Computed values

r2SCAN gives the Ca_Hf-S_O associate in monoclinic HfO₂ (remark: Ca_Hf–S_O(+4) may not be converged; the host may rearrange around Ca_Hf(0)) an Eb (> 0 is attractive) for (Ca_Hf–S_O)⁴⁺ from Ca_Hf⁰ + S_O⁴⁺ of 3.05 eV.